| compound | space group | theory | calculated excess of the least direct gap over the band gap by DD-RSH-CAM [eV] |
|---|---|---|---|
| zinc-blende ZnSe | F-43m | DD-RSH-CAM with spin-orbit coupling | 0.00 |
| RbBePO₄ | Pna2₁, #33 | DD-RSH-CAM with spin-orbit coupling | 0.00 |